DFT results

At the r2SCAN+rVV10 level, triclinic C24H24I2S2Si2 (#2) shows an energy above the convex hull of 172 meV atom⁻¹, a crystal binding energy relative to isolated atoms of 4.85 eV per atom, a density ρ of 1.84 g/cm3 and a spin-orbit-corrected formation energy per atom of -0.037 eV per atom. According to HSE, hexagonal LaZnSi (#194) has a bulk modulus K of 80 GPa.